We ran r2SCAN+U on NiSnO3 (R3c) and found that its bulk over shear modulus is 2.09, its longitudinal sound speed is 6.85 km/s, its transverse sound speed is 3.70 km/s, its mean sound speed is 4.13 km/s, its Debye temperature is 553 K and its minimum lattice thermal conductivity is 1.6 W/(m K).

When La3Pt4Ga2 (C2/m) is calculated with r2SCAN (remark: metallic, and in good metals electrons carry most of the heat), the bulk over shear modulus is 6.19, the longitudinal sound speed is 3.23 km/s, the transverse sound speed is 1.18 km/s, the mean sound speed is 1.34 km/s, the Debye temperature is 142 K and the minimum lattice thermal conductivity is 0.39 W/(m K).